First-principles data

At the r2SCAN+rVV10 with HSE06 band edges level, P63/mmc BaAgSb(10-10) on F-43m ZnTe(110) shows a valence-band edge of the film above that of the substrate of 1.44 eV and a conduction-band edge of the film above that of the substrate of -0.23 eV.

According to r2SCAN+rVV10, CdS (110) [F-43m] on a ZnSnP2 (110) [I-42d] substrate (remark: not checked against measurements) has a valence-band edge of the film above that of the substrate of -0.93 eV and a conduction-band edge of the film above that of the substrate of -0.71 eV.

At the r2SCAN+rVV10 level, F-43m ZnTe(110) on P-4m2 AlInAs2(112) [zincblende (110)], fit 2 (remark: not checked against measurements) shows a valence-band edge of the film above that of the substrate of 0.11 eV and a conduction-band edge of the film above that of the substrate of 0.56 eV.

At the r2SCAN+rVV10 with HSE06 band edges level, P41212 SiO2(001) on Fd-3m C(100) shows a valence-band edge of the film above that of the substrate of -2.91 eV and a conduction-band edge of the film above that of the substrate of -0.66 eV.

At the r2SCAN+rVV10 with HSE06 band edges level, Cs2PtCl6 (110) [Fm-3m] on a GaAs (110) [F-43m] substrate shows a valence-band edge of the film above that of the substrate of -1.98 eV and a conduction-band edge of the film above that of the substrate of -0.130 eV.

According to r2SCAN+rVV10 with HSE06 band edges, BN (110) [F-43m] on a La2Zr2O7 (110) [Fd-3m] substrate has a valence-band edge of the film above that of the substrate of 0.59 eV and a conduction-band edge of the film above that of the substrate of 0.84 eV.

According to r2SCAN+rVV10 with HSE06 band edges, GeTe (110) [Fm-3m] on an YAlO3 (100) [Pnma] substrate has a valence-band edge of the film above that of the substrate of 4.37 eV and a conduction-band edge of the film above that of the substrate of -2.70 eV.

At the r2SCAN+rVV10 with dielectric-dependent hybrid r2SCAN band edges level, P-4m2 InGaAs2(001) [zincblende (100)] on F-43m InAs(100), fit 4 (remark: not checked against measurements) shows a valence-band edge of the film above that of the substrate of 0.07 eV and a conduction-band edge of the film above that of the substrate of 0.37 eV.